{"compound": "trigonal AlGaPAs", "space_group": "P3m1", "method": "PBEsol", "volume of the unit cell (8 atoms) [Å³]": 172.1}
{"compound": "monoclinic TiLaTe₃", "space_group": "C2/m", "method": "r²SCAN+rVV10", "volume of the unit cell [Å³]": 599.4, "number of atoms in the cell": 20}
{"compound": "monoclinic Sb₄Se₃Te₂S", "space_group": "Pm", "method": "r²SCAN+rVV10", "volume of the unit cell [Å³]": 287.8, "number of atoms in the cell": 10}
{"compound": "CsCl-type MgLa", "method": "rev-vdW-DF2", "volume of the unit cell (2 atoms) [Å³]": 60.98, "volume per atom [Å³]": 30.49}
{"compound": "elpasolite cesium sodium yttrium chloride", "method": "r2SCAN", "volume of the unit cell [Å³]": 1237, "number of formula units Z": 4, "volume per atom [Å³]": 30.92}
{"compound": "monoclinic CoTi₂Sb", "space_group": "P2₁/m", "method": "PBEsol", "volume of the unit cell (Z = 2) [Å³]": 132.1}
{"compound": "monoclinic ThMgAc₂O₆", "space_group": "P2₁/c", "method": "r2SCAN", "volume of the unit cell [Å³]": 312.0, "number of atoms in the cell": 20, "volume per atom [Å³]": 15.60}
{"compound": "trigonal Al₃Ga₅Se₈", "space_group": "P3m1", "method": "PBE+D3(BJ)", "volume of the unit cell [Å³]": 391.3, "number of formula units Z": 1, "volume per atom [Å³]": 24.46}
{"compound": "triclinic WNb₁₁RhBi₃O₃₆", "space_group": "P1", "method": "r2SCAN", "volume of the unit cell (52 atoms) [Å³]": 674.4}
{"compound": "ScAsO3", "space_group": "Pnma", "method": "r2SCAN", "volume of the unit cell [Å³]": 238.4, "number of formula units Z": 4}
{"compound": "TiTaSi", "space_group": "I4/mmm", "method": "PBEsol", "volume of the unit cell (Z = 4) [Å³]": 194.1}
{"compound": "Nb5Ru6Pd", "space_group": "Immm", "method": "r2SCAN", "volume of the unit cell [Å³]": 373.4, "number of atoms in the cell": 24}
{"compound": "tetragonal GaPt₂Sr₂Ge", "space_group": "P4mm", "method": "optB88-vdW", "volume of the unit cell (Z = 1) [Å³]": 148.0, "volume per atom [Å³]": 24.66}
{"compound": "orthorhombic VI₃ (vanadium triiodide)", "space_group": "Fddd", "method": "r²SCAN+rVV10", "volume of the unit cell [Å³]": 2230, "number of formula units Z": 16}
{"compound": "cubic SnCoCuAg", "space_group": "F4̄3m", "method": "PBEsol", "volume of the unit cell (Z = 4) [Å³]": 234.9, "volume per atom [Å³]": 14.68}
{"compound": "tetragonal GeS₂ (germanium disulfide)", "space_group": "P4₂/nmc", "method": "HSEsol", "volume of the unit cell (6 atoms) [Å³]": 135.2, "volume per atom [Å³]": 22.53}
{"compound": "monoclinic ZrCl₄ (zirconium tetrachloride)", "space_group": "P2/c", "method": "MS2", "volume of the unit cell (Z = 2) [Å³]": 309.9, "volume per atom [Å³]": 30.99}
{"compound": "tetragonal ZrFe₂SrO₆", "space_group": "P4/mmm", "method": "MACE-MPA-0 (machine-learned potential)", "volume of the unit cell [Å³]": 116.1, "number of atoms in the cell": 10, "volume per atom [Å³]": 11.61}
{"compound": "monoclinic TiGeN₂O", "space_group": "Cc", "method": "PBEsol", "volume of the unit cell [Å³]": 310.6, "number of atoms in the cell": 20}
{"compound": "orthorhombic BaSnO₃ (barium stannate)", "space_group": "Pnma", "method": "r2SCAN", "volume of the unit cell [Å³]": 365.6, "number of atoms in the cell": 20}
{"compound": "orthorhombic ZnSiAsP", "space_group": "I2₁2₁2₁", "method": "LDA", "volume of the unit cell (16 atoms) [Å³]": 311.5, "volume per atom [Å³]": 19.47}
{"compound": "Sr3Ta5O15", "space_group": "P4/mmm", "method": "r2SCAN", "volume of the unit cell (Z = 1) [Å³]": 313.0}
{"compound": "hexagonal AlMo₂TiC₂", "space_group": "P6₃/mmc", "method": "optPBE-vdW", "volume of the unit cell [Å³]": 147.6, "number of formula units Z": 2}
{"compound": "cubic Li₃PO₄ (lithium phosphate)", "space_group": "P4̄3m", "method": "r2SCAN", "volume of the unit cell [Å³]": 121.5, "number of formula units Z": 1}
{"compound": "1T-titanium ditelluride", "method": "vdW-DF-cx", "volume of the unit cell [Å³]": 77.19, "number of atoms in the cell": 3, "volume per atom [Å³]": 25.73}
{"compound": "orthorhombic Sc₃Se₄", "space_group": "Cmmm", "method": "r2SCAN", "volume of the unit cell [Å³]": 318.6, "number of atoms in the cell": 14, "volume per atom [Å³]": 22.76}
{"compound": "Ba2CaNbSe6", "space_group": "C2/m", "method": "PBEsol", "volume of the unit cell (20 atoms) [Å³]": 558.0}
{"compound": "tetragonal AlHgCdAgTe₄", "space_group": "I4̄", "method": "LDA", "volume of the unit cell (Z = 2) [Å³]": 492.7}
{"compound": "rhombohedral Zn₃CuNb₂", "space_group": "R3̄m", "method": "r2SCAN", "volume of the unit cell (hexagonal axes, Z = 3) [Å³]": 260.1}
{"compound": "Zr6Zn6N", "space_group": "Fd-3m", "method": "r2SCAN", "volume of the unit cell (Z = 8) [Å³]": 1740}
{"compound": "tetragonal Zn₃Y₂Ba", "space_group": "P4/mmm", "method": "r2SCAN", "volume of the unit cell (Z = 1) [Å³]": 153.9, "volume per atom [Å³]": 25.65}
{"compound": "hexagonal MnHfSi", "space_group": "P6̄2m", "method": "PBE", "volume of the unit cell [Å³]": 132.0, "number of atoms in the cell": 9}